crystal; space group; system; method; remark; result
tetragonal TaRuCo₂; P4/mmm; -; DFT-r2SCAN; doubtful: it includes the strain energy of another functional's geometry; E_form -0.10 eV atom⁻¹
L12 SnPd3; Pm-3m; -; DFT-HSE06; -; calculated VBM–CBM gap 0.00 eV
stannite Cu₂BeSnS₄; -; -; DFT-r2SCAN; -; "ρ_calc 4.34 g/cm^3; energy above the lowest-energy combination of other phases 26 meV per atom; energy of cohesion 3.93 eV atom⁻¹"
monoclinic Na₃AlTi₂O₆; C2/m; without spin polarization; DFT-r2SCAN; -; mean atomic volume 10.2 Å3/atom
3R-moly disulfide; R3m; nanosheet, number of layers: 1; PBE+D3(BJ); -; cleavage energy 0.53 J m⁻²
Sc3AlB; Pm-3m; -; DFT-HSE06; -; magnetization M 0.00 μB per atom
Rb3YCl6; Fm-3m; -; r2SCAN+rVV10; -; calculated direct gap Eg^dir 5.31 eV
monoclinic TlAsSe₂; Cm; -; DFT-r2SCAN; -; "ρ_calc 6.72 g/cm^3; energy of cohesion 2.74 eV atom⁻¹"
hexagonal Ag₃Rh; P6̄m2; -; DFT-r2SCAN; doubtful; "spin polarisation near the Fermi level -39.75 %; maximum local spin moment 0.449 μ_B"
rhombohedral barium fluorozirconate (BaZrF₆); R3̄; -; DFT-r2SCAN; -; "ρ_calc 4.78 g/cm^3; energy above the lowest-energy combination of other phases 37 meV per atom; energy of cohesion 5.76 eV atom⁻¹"
monoclinic NSe₂Br₃; P2₁/m; -; r2SCAN+D4; -; "ρ_calc 3.63 g/cm^3; energy above the lowest-energy combination of other phases 294 meV per atom"
orthorhombic dilithium tetrafluoroberyllate (Li₂BeF₄); Pmn2₁; -; DFT-r2SCAN; -; "ρ_calc 2.30 g/cm^3; energy above the lowest-energy combination of other phases 60 meV per atom; energy of cohesion 4.77 eV atom⁻¹"
tetragonal Sc₂Hf₅Ir₃; P4/mbm; -; DFT-r2SCAN; -; "ρ_calc 12.59 g/cm^3; energy above the lowest-energy combination of other phases 72 meV per atom; energy of cohesion 6.82 eV atom⁻¹; density of states at the Fermi level 0.65 per eV per atom"
B2 ScRu; Pm-3m; -; DFT (LDA); -; B0 168 GPa
hexagonal Gd₃Rh₂IrSn₃; P6̄2m; -; DFT-r2SCAN; -; "site magnetic moment (max.) 7.11 μ_B; saturation magnetization 1.33 T; absolute value of the spin polarization at EF 15 %; energy of the lowest non-ferromagnetic order relative to the ferromagnetic state 10 meV per magnetic atom"
monoclinic CrV₂Cl₆; Pc; -; r2SCAN+U+rVV10; -; "ρ_calc 3.13 g/cm^3; energy above the lowest-energy combination of other phases 65 meV per atom"
rhombohedral germanium(II) iodide (GeI₂); R3̄m; -; r2SCAN+D4; -; "minimum energy spacing between the highest and second-highest valence bands near the band edge 0.87 eV; smallest principal effective mass of holes 1.08 m0; maximum eigenvalue of the hole effective-mass tensor 1.51 m0; splitting between the top two valence bands at the VBM 1.04 eV; average in-plane electron effective mass 0.26 m0"
hexagonal trithallium phosphate (Tl₃PO₄); P6₃; -; r2SCAN, of the electrons alone, at long wavelengths; -; "real part of the refractive index 2.066; optical anisotropy Δn 0.056"
monoclinic LiCrH₂; C2/m; -; DFT-r2SCAN; -; ρ_calc 2.95 g/cm^3
KLiSe; P4/nmm; -; DFT-PBEsol; without LO-TO splitting; highest phonon wavenumber at q = 0 (without LO–TO splitting) 370 cm⁻¹
FeO(OH); R3m; -; DFT-r2SCAN; -; calculated VBM–CBM gap 0.59 eV
orthorhombic ScFe₆Be₆; Immm; -; DFT-r2SCAN; -; mean atomic volume 10.6 Å3/atom
K2MgBr4; I4/mmm; -; DFT-HSE06; -; calculated direct gap Eg^dir 5.30 eV
orthorhombic VNiB₂; Pnma; -; DFT-r2SCAN; -; B0 277 GPa